DFT results

According to r2SCAN+rVV10, Cr2 Li3 Te6 U1 in C2/m has a computed E_g (insulating spin channel) of 1.60 eV.

At the r2SCAN level, Ge1 Li2 Mg1 S4 in I-4 shows a mean atomic volume of 20.9 Å3/atom.

According to r2SCAN with spin–orbit coupling, KYW2O8 in C2/c has a valence-band spin splitting of 0.00 meV, a linear spin-splitting coefficient for holes of 0.00 eV Å, a spin splitting Δ_CB of 0.00 meV and a CB spin-splitting coefficient α of 0.00 eV Å.

At the r2SCANh level, C5 Ga2 Mg2 N10 in P-1 (remark: without LO-TO splitting) shows a highest Γ-point phonon frequency of 2224 1/cm.

At the r2SCAN level, C7 Cr2 Y5 in Cmmm shows a magnetic moment per atom of 0.00 μB/atom.

At the r2SCAN level, thiospinel CuFeCr4S8 (calculated at 300 K) shows a median MFP of heat-carrying phonons of 130 nm, a median velocity of the phonons responsible for heat conduction of 3.2 km s⁻¹ and a median lifetime of the phonons responsible for heat conduction of 32 ps.

According to r2SCAN, Ga1 Nb6 W1 in Pm-3 has a Fermi-level density of states of 0.66 per eV per atom.

According to r2SCAN+rVV10, C12H14Cl4N2O2U in P-1 has a computed smallest direct gap of 2.62 eV and a computed E_g^SOC of 2.35 eV.

According to SG4, the (11-20) face of C3 Ta1 V1 W1 in P3m1 (thickness t = 7.6 Å) (remark: doubtful: it includes the strain energy of another functional's geometry) has a γ_surf of 3.29 J m⁻².

According to r2SCAN, Al2 Pt3 Zn1 in P4/mmm has a Drude plasma frequency of 6.86 eV, an rms band velocity at the Fermi level of 8.35 ×10⁵ m/s, a ρ·λ of 10.8 ×10⁻¹⁶ Ω m², a ħω_p,min of 5.54 eV, a highest plasma frequency ω_p in any direction of 8.93 eV and a best-axis ρλ of 7.64 ×10⁻¹⁶ Ω m².

At the HSE12 level, Ga1 Ir2 Ti1 in Fm-3m (remark: without LO-TO splitting) shows a highest Γ-point phonon frequency of 259 1/cm.

According to r2SCAN, Ag2 Si2 Sr1 in I4/mmm has a relative increase in electrical resistivity with temperature at room temperature of 0.38 % per K, a ρ(77 K) of 1.4 μΩ-cm, a 8 nm wire resistivity at room temperature along the best of three axes of 22 μΩ-cm, a current-weighted MFP at room temperature of 15 nm, a transport relaxation time τ_tr (Drude model, 300 K) of 17 fs and a κ_e (Wiedemann–Franz, 300 K) of 72 W m-1 K-1.

At the r2SCAN level, Bi3 La2 Rh4 Sb1 in P-4m2 shows a N(E_F) including spin-orbit coupling of 0.58 per eV per atom.

According to r2SCAN+rVV10, Co2 Fe1 Ni1 Zr8 in P422 (SL with (m, n) = (1, 1)) has a density of electronic states g(E) within roughly 0.4 eV on either side of the Fermi level of 1.062 states/eV per atom.

At the r2SCAN+rVV10 with HSE06 band edges level, a Cr2AlC(0001) [P6_3/mmc] contact to TiO2(101) [I4_1/amd] (remark: this method failed a lab check: a barrier's change between two metals on one substrate) shows an electron injection barrier of 0.22 eV and a hole injection barrier of 3.37 eV.

At the r2SCAN with HSE06 band edges level, Pt3In/Si(001) (remark: this method failed its lab check) shows an electron injection barrier of 0.62 eV and a hole injection barrier of 0.50 eV.

At the PBEsol level, Ga on the In site in In2 N3 Ti5 in R-3m (substitution level 1/8) shows a density of electronic states g(E) within roughly 0.4 eV on either side of the Fermi level of 0.509 states/eV per atom.

According to r2SCAN shifted to the HSE06 gap, B1 Ba3 O3 P1 in P6_3/mmc has a RI at 589 nm (polarization ⊥ c) of 2.37 and a refractive index along the c axis at 589 nm of 2.35.

At the r2SCAN level, Au2 Ni1 Sc3 in P4/mmm shows a density of electronic states g(E) within roughly 0.4 eV on either side of the Fermi level of 0.703 states/eV per atom.

At the r2SCAN+rVV10 level, the 119Sn Mössbauer effect in Cl5 Cs3 I2 Sn2 in I4/mmm shows a tin isomer shift referenced to SnO2 or CaSnO3 of 4.17 mm/s, a tin quadrupole splitting Δ of 0.29 mm/s, a Sn-site V_zz of -3.49 ×10²¹ V/m² and a η_Q(Sn) of 0.00.

According to r2SCAN, F6 Na1 Ru1 Tl2 in Fm-3m has a magnetic moment per atom of 0.00 μB/atom.

At the r2SCAN level, a neutral vacancy on the N sublattice in Hf5 N4 Sc1 in C2/m shows a ΔM_tot per vacancy of 0.00 μB.

At the r2SCAN+U level, As1 Mn1 O4 in Cmmm shows a largest spin magnetic moment in an atom-centered sphere of 3.27 μB.

At the r2SCAN level, Ca2 Cu1 Pd3 Sb4 in P-4m2 shows a NN Pd–Sb separation of 2.60 Å, a NN Cu–Sb separation of 2.67 Å and a NN Ca–Sb separation of 3.38 Å.